First-principles data

Ti6O (space group P-31c) / r2SCAN / states at the Fermi level per eV per atom of its element (Ti 3d): 0.58 / states at the Fermi level per eV per atom of its element (O 2p): 0.008
Ni₆ZnAl₃ (space group P2₁/m, #11) / r2SCAN / states at the Fermi level per eV per atom of its element (Ni 3d): 0.53 / states at the Fermi level per eV per atom of its element (Zn 3d): 0.010 / states at the Fermi level per eV per atom of its element (Al 3p): 0.23
indium monobismuthide (space group Immm, #71) / r2SCAN+rVV10 / states at the Fermi level per eV per atom of its element (In 5s): 0.14 / states at the Fermi level per eV per atom of its element (In 5p): 0.22 / states at the Fermi level per eV per atom of its element (Bi 6s): 0.036 / states at the Fermi level per eV per atom of its element (Bi 6p): 0.41
V5Cr4Ir (space group P4/mmm) / r2SCAN / states at the Fermi level per eV per atom of its element (V 3d): 0.70 / states at the Fermi level per eV per atom of its element (Cr 3d): 0.42 / states at the Fermi level per eV per atom of its element (Ir 5d): 0.27
La₂RhPd₃In₂ (space group P3m1, #156) / r2SCAN / states at the Fermi level per eV per atom of its element (La 5d): 0.62 / states at the Fermi level per eV per atom of its element (La 4f): 0.060 / states at the Fermi level per eV per atom of its element (Rh 4d): 0.37 / states at the Fermi level per eV per atom of its element (Pd 4d): 0.15 / states at the Fermi level per eV per atom of its element (In 5s): 0.044 / states at the Fermi level per eV per atom of its element (In 5p): 0.52
V₅Mo₂Cr (space group Pbam, #55) / r2SCAN / states at the Fermi level per eV per atom of its element (V 3d): 0.71 / states at the Fermi level per eV per atom of its element (Mo 4d): 0.37 / states at the Fermi level per eV per atom of its element (Cr 3d): 0.61
CaCrFeC2 (space group I-4m2) / r2SCAN / states at the Fermi level per eV per atom of its element (Ca 3d): 0.19 / states at the Fermi level per eV per atom of its element (Cr 3d): 0.66 / states at the Fermi level per eV per atom of its element (Fe 3d): 0.76 / states at the Fermi level per eV per atom of its element (C 2p): 0.13
Sc₃Rh₂Al (space group P4/mmm, #123) / r2SCAN / states at the Fermi level per eV per atom of its element (Sc 3d): 0.39 / states at the Fermi level per eV per atom of its element (Rh 4d): 0.41 / states at the Fermi level per eV per atom of its element (Al 3p): 0.24
YCoGe₃ (space group Cmmm, #65) / r2SCAN / states at the Fermi level per eV per atom of its element (Y 4d): 0.56 / states at the Fermi level per eV per atom of its element (Co 3d): 1.09 / states at the Fermi level per eV per atom of its element (Ge 4s): 0.025 / states at the Fermi level per eV per atom of its element (Ge 4p): 0.24
C15 TmIr₂ / r2SCAN / states at the Fermi level per eV per atom of its element (Tm 5d): 0.43 / states at the Fermi level per eV per atom of its element (Ir 5d): 0.53
ScRhCuGa (space group F-43m) / r2SCAN / states at the Fermi level per eV per atom of its element (Sc 3d): 0.60 / states at the Fermi level per eV per atom of its element (Rh 4d): 0.58 / states at the Fermi level per eV per atom of its element (Cu 3d): 0.15 / states at the Fermi level per eV per atom of its element (Ga 4s): 0.053 / states at the Fermi level per eV per atom of its element (Ga 4p): 0.51
ZnGa12Al6 (space group R-3) / r2SCAN / states at the Fermi level per eV per atom of its element (Zn 3d): 0.017 / states at the Fermi level per eV per atom of its element (Ga 4s): 0.11 / states at the Fermi level per eV per atom of its element (Ga 4p): 0.31 / states at the Fermi level per eV per atom of its element (Al 3p): 0.23
LaPdBi (space group P6₃mc, #186) / r2SCAN+rVV10 / states at the Fermi level per eV per atom of its element (La 5d): 0.14 / states at the Fermi level per eV per atom of its element (La 4f): 0.014 / states at the Fermi level per eV per atom of its element (Pd 4d): 0.024 / states at the Fermi level per eV per atom of its element (Bi 6s): 0.001 / states at the Fermi level per eV per atom of its element (Bi 6p): 0.030
Ca₈PtIn₂ (space group C2/m, #12) / r2SCAN / states at the Fermi level per eV per atom of its element (Ca 3d): 0.59 / states at the Fermi level per eV per atom of its element (Pt 5d): 0.066 / states at the Fermi level per eV per atom of its element (In 5s): 0.022 / states at the Fermi level per eV per atom of its element (In 5p): 0.85
Y₄ScMg₃ (space group P4/mmm, #123) / r2SCAN / states at the Fermi level per eV per atom of its element (Y 4d): 1.30 / states at the Fermi level per eV per atom of its element (Sc 3d): 1.31
CoSn₃Te (space group P2₁, #4) / r2SCAN+rVV10 / states at the Fermi level per eV per atom of its element (Co 3d): 0.68 / states at the Fermi level per eV per atom of its element (Sn 5s): 0.049 / states at the Fermi level per eV per atom of its element (Sn 5p): 0.33 / states at the Fermi level per eV per atom of its element (Te 5s): 0.018 / states at the Fermi level per eV per atom of its element (Te 5p): 0.18